Computed values

r2SCAN run on Li6Gd(BO3)3 (P21/c) finished: ΘCW = -1.8 K
r2SCAN+U run on CsFeMoF6 (Imma) finished: ΘCW = -69 K
r2SCAN run on monoclinic potassium rhenium oxide K4ReO4 (C2/m) finished: ΘCW = -8.9 K
r2SCAN run on orthorhombic V6CrPt intermetallic (Amm2) finished: ΘCW = -413 K
r2SCAN run on tetragonal nickel aluminum chromium oxide NiAlCrO4 (P41) finished: ΘCW = -224 K, magnon bandwidth = 70 meV
r2SCAN+U run on orthorhombic NiO4S (Pmn21) finished: ΘCW = -49 K; vs experimental value: NiO4S (orthorhombic, Cmcm): Curie-Weiss temperature = -82 K
r2SCAN+U+rVV10 run on orthorhombic sodium iron chloride Na5FeCl8 (Cmmm) finished: ΘCW = -4.1 K
r2SCAN+U+rVV10 run on tetragonal thallium chromium bromide Tl4CrBr6 (P4/mnc) finished: ΘCW = -4.4 K
r2SCAN run on trigonal strontium manganese titanium oxide Sr3Mn2TiO9 (P-3m1) finished: ΘCW = -337 K, magnon bandwidth = 35 meV, spin-wave velocity along the fastest direction = 17 km/s
r2SCAN run on LaScZn2 (P4/mmm) finished: ΘCW = 156 K
r2SCAN+U run on triclinic lanthanum cobalt ruthenium oxide La4Co3RuO12 (P-1) (remark: Some of its fitted couplings may be false, so none of these values can be relied on) finished: ΘCW = 102 K
r2SCAN+U run on triclinic calcium cobalt vanadium oxide CaCo3V4O12 (P1) finished: ΘCW = 11 K
r2SCAN run on orthorhombic barium manganese selenide BaMn2Se3 (Cmcm) finished: ΘCW = -817 K
r2SCAN run on hexagonal Zr3FeAl3Sn2 intermetallic (P-62m) (remark: With all its spins parallel, the crystal lies 20 meV per spin above this order in r2SCAN, which is far less than in the model. So its spins don't follow the model, and none of these values can be relied on) finished: ΘCW = -266 K
r2SCAN run on cubic potassium zinc palladium fluoride K4Zn3PdF12 (Im-3m) finished: ΘCW = -4.3 K
r2SCAN run on rhombohedral Zr2V3Al intermetallic (R-3m) (remark: With all its spins parallel, the crystal lies 17 meV per spin above this order in r2SCAN, which is far less than in the model. So its spins don't follow the model, and none of these values can be relied on) finished: ΘCW = -80 K